Calculated properties

Compound & Symmetry & Case & Theory & Remark & Result \\
\hline
Sc₃GaO₆ & Cmc2₁, no. 36 & conduction-band electrons & r2SCAN+SOC & - & Seebeck coefficient (1e+18 cm⁻³ doping, 300 K) -779 μV/K; Seebeck coefficient (1e+19 cm⁻³ doping, 300 K) -581 μV/K; Seebeck coefficient (1e+20 cm⁻³ doping, 300 K) -383 μV/K; Seebeck coefficient (1e+21 cm⁻³ doping, 300 K) -190 μV/K \\
Al5P3S3 & Pmm2 & holes & r2SCAN+SOC & - & Seebeck coefficient (1e+18 cm⁻³ doping, 300 K) 637 μV/K; Seebeck coefficient (1e+19 cm⁻³ doping, 300 K) 439 μV/K; Seebeck coefficient (1e+20 cm⁻³ doping, 300 K) 242 μV/K; Seebeck coefficient (1e+21 cm⁻³ doping, 300 K) 49 μV/K \\
Ba2AuInO4 & P4/mmm & electrons & r2SCAN+SOC & - & Seebeck coefficient (1e+18 cm⁻³ doping, 300 K) -566 μV/K; Seebeck coefficient (1e+19 cm⁻³ doping, 300 K) -369 μV/K; Seebeck coefficient (1e+20 cm⁻³ doping, 300 K) -184 μV/K; Seebeck coefficient (1e+21 cm⁻³ doping, 300 K) -53 μV/K \\
BiCuSF₂ & Cmcm, no. 63 & conduction-band electrons & r2SCAN+SOC & - & Seebeck coefficient (1e+18 cm⁻³ doping, 300 K) -433 μV/K; Seebeck coefficient (1e+19 cm⁻³ doping, 300 K) -241 μV/K; Seebeck coefficient (1e+20 cm⁻³ doping, 300 K) -87 μV/K; Seebeck coefficient (1e+21 cm⁻³ doping, 300 K) -34 μV/K \\
YMoN₃ & Ama2, no. 40 & conduction-band electrons & r2SCAN+SOC & The undoped crystal's own electrons and holes change the coefficient by 10 μV/K or more up to 10¹⁸ per cm³ at 900 K, and the second set's often at heavier doping and lower temperature too. Those values hang on the gap, and on giving electrons and holes the same relaxation time. r2SCAN usually makes a gap too narrow. HSE06 gives these bands a gap of 1.98 eV & Seebeck coefficient (1e+18 cm⁻³ doping, 300 K) -544 μV/K; Seebeck coefficient (1e+19 cm⁻³ doping, 300 K) -347 μV/K; Seebeck coefficient (1e+20 cm⁻³ doping, 300 K) -157 μV/K; Seebeck coefficient (1e+21 cm⁻³ doping, 300 K) -25 μV/K \\
MgAs₄ & P4₁2₁2, no. 92 & free holes & r2SCAN+SOC & The undoped crystal's own electrons and holes change the coefficient by 10 μV/K or more up to 10¹⁸ per cm³ at 900 K, and the second set's often at heavier doping and lower temperature too. Those values hang on the gap, and on giving electrons and holes the same relaxation time. r2SCAN usually makes a gap too narrow. HSE06 gives these bands a gap of 1.45 eV & Seebeck coefficient (1e+18 cm⁻³ doping, 300 K) 576 μV/K; Seebeck coefficient (1e+19 cm⁻³ doping, 300 K) 382 μV/K; Seebeck coefficient (1e+20 cm⁻³ doping, 300 K) 218 μV/K; Seebeck coefficient (1e+21 cm⁻³ doping, 300 K) 79 μV/K \\
LuBi2O4I & P4/mmm & holes & HSE06+SOC & - & Seebeck coefficient (1e+18 cm⁻³ doping, 300 K) 605 μV/K; Seebeck coefficient (1e+19 cm⁻³ doping, 300 K) 407 μV/K; Seebeck coefficient (1e+20 cm⁻³ doping, 300 K) 210 μV/K; Seebeck coefficient (1e+21 cm⁻³ doping, 300 K) 47 μV/K \\
Co2Si-type Sr₂Ge & - & free holes & r2SCAN+SOC & The undoped crystal's own electrons and holes change the coefficient by 10 μV/K or more up to 10¹⁸ per cm³ at 600 K and up to 10¹⁹ at 900 K, and the second set's often at heavier doping and lower temperature too. Those values, of which some even have their sign reversed, hang on the gap, and on giving electrons and holes the same relaxation time. r2SCAN usually makes a gap too narrow & Seebeck coefficient (1e+18 cm⁻³ doping, 300 K) 552 μV/K; Seebeck coefficient (1e+19 cm⁻³ doping, 300 K) 355 μV/K; Seebeck coefficient (1e+20 cm⁻³ doping, 300 K) 169 μV/K; Seebeck coefficient (1e+21 cm⁻³ doping, 300 K) 38 μV/K \\
MgCrO4 & C2/m & electrons & r2SCAN+SOC & The electrons are so heavy that they may hop rather than move in bands, which the calculation assumes & Seebeck coefficient (1e+18 cm⁻³ doping, 300 K) -738 μV/K; Seebeck coefficient (1e+19 cm⁻³ doping, 300 K) -540 μV/K; Seebeck coefficient (1e+20 cm⁻³ doping, 300 K) -343 μV/K; Seebeck coefficient (1e+21 cm⁻³ doping, 300 K) -154 μV/K \\
BiSe₂ & C2/m, no. 12 & conduction-band electrons & r2SCAN+SOC & The undoped crystal's own electrons and holes change the coefficient by 10 μV/K or more up to 10¹⁹ per cm³ at 600 K and up to 10¹⁹ at 900 K, and the second set's often at heavier doping and lower temperature too. Those values hang on the gap, and on giving electrons and holes the same relaxation time. r2SCAN usually makes a gap too narrow. HSE06 gives these bands a gap of 0.45 eV & Seebeck coefficient (1e+18 cm⁻³ doping, 300 K) -326 μV/K; Seebeck coefficient (1e+19 cm⁻³ doping, 300 K) -144 μV/K; Seebeck coefficient (1e+20 cm⁻³ doping, 300 K) -46 μV/K \\
Ag₃PSe₄ & I4̄2m, no. 121 & conduction-band electrons & r2SCAN+SOC & The undoped crystal's own electrons and holes change the coefficient by 10 μV/K or more up to 10¹⁸ per cm³ at 900 K, and the second set's often at heavier doping and lower temperature too. Those values hang on the gap, and on giving electrons and holes the same relaxation time. r2SCAN usually makes a gap too narrow. HSE06 gives these bands a gap of 1.29 eV & Seebeck coefficient (1e+18 cm⁻³ doping, 300 K) -226 μV/K; Seebeck coefficient (1e+19 cm⁻³ doping, 300 K) -81 μV/K; Seebeck coefficient (1e+20 cm⁻³ doping, 300 K) -26 μV/K \\
Mg₅ZnO₆ & C2/m, no. 12 & conduction-band electrons & r2SCAN+SOC & - & Seebeck coefficient (1e+18 cm⁻³ doping, 300 K) -360 μV/K; Seebeck coefficient (1e+19 cm⁻³ doping, 300 K) -174 μV/K; Seebeck coefficient (1e+20 cm⁻³ doping, 300 K) -50 μV/K \\